Calculated properties

Calculations on Na₂LiMnCl₆ [#1] with r2SCAN+U yield a hole mass (at 12° from [01−1]) of 1.5 m_e, a hole mass (at 12° from [1−1−1]) of 5.8 m_e and a hole mass (at 14° from a) of 9.0 m_e.

Calculations on Ga₂Ge₂O₇ [#14] with r2SCAN yield a hole mass (at 37° from c) of 1.3 m_e, a hole mass (along b) of 13 m_e and a hole mass (at 37° from the normal to the bc plane) of 15 m_e.

Calculations on SrAg2GeSe4 [I222] with r2SCAN+rVV10 yield a hole mass (along a) of 0.27 m_e, a hole mass (along b) of 0.30 m_e and a hole mass (along c) of 0.72 m_e.

With r2SCAN, we obtain for HgGa₂SeS₃ [#1] a hole mass (at 19° from [10−1]) of 0.47 m_e, a hole mass (at 4° from b) of 1.3 m_e and a hole mass (at 19° from the normal to the bc plane) of 3.7 m_e.

With r2SCAN+U, we obtain for La₂Mo₂O₇ [#88] a hole mass (in the ab plane) of 1.5 m_e and a hole mass (along c) of 3.9 m_e.

With r2SCAN+rVV10, we obtain for C₁₂H₉FN₂O [#9] a hole mass (along c) of 6.9 m_e and a hole mass (normal to the bc plane) of 28 m_e.

With r2SCAN, we obtain for CdZnS2 [Pna21] a hole mass (along a) of 1.0 m_e, a hole mass (along b) of 1.1 m_e and a hole mass (along c) of 1.5 m_e.

With r2SCAN, we obtain for AgBiO(SeO₄) [#15] a hole mass (along c) of 0.22 m_e, a hole mass (normal to the bc plane) of 8.2 m_e and a hole mass (along b) of 13 m_e.

With r2SCAN, we obtain for BaPbO₂ [#14] a hole mass (at 2° from a) of 0.37 m_e, a hole mass (along b) of 1.1 m_e and a hole mass (at 2° from the normal to the ab plane) of 3.3 m_e.

With r2SCAN+rVV10, we obtain for C17H12ClNO [P-1] a hole mass (at 10° from [110]) of 7.0 m_e, a hole mass (at 19° from c) of 14 m_e and a hole mass (at 29° from [1−10]) of 23 m_e.

With r2SCAN+U+rVV10, we obtain for Tl₂NiCl₂F₂ [#12] a hole mass (at 2° from a) of 0.83 m_e, a hole mass (at 2° from the normal to the ab plane) of 2.8 m_e and a hole mass (along b) of 3.8 m_e.

With r2SCAN, we obtain for Rb2ZnSn [Cmcm] a hole mass (along a) of 0.88 m_e, a hole mass (along c) of 1.0 m_e and a hole mass (along b) of 3.3 m_e.

With r2SCAN+rVV10, we obtain for FrRb₄I₅ [#166] a hole mass (in the ab plane) of 3.0 m_e and a hole mass (along c) of 5.4 m_e.

Calculations on C₈H₁₆Cl₂S₂Se [#15] with r2SCAN+rVV10 yield a hole mass (along c) of 2.4 m_e.

With r2SCAN, we obtain for strontium hafnate [#63] a hole mass (along b) of 1.7 m_e, a hole mass (along c) of 1.9 m_e and a hole mass (along a) of 14 m_e.

With r2SCAN, we obtain for alpha-bismuth(III) arsenate a hole mass (at 11° from c) of 1.2 m_e, a hole mass (along b) of 4.0 m_e and a hole mass (at 11° from the normal to the bc plane) of 8.6 m_e.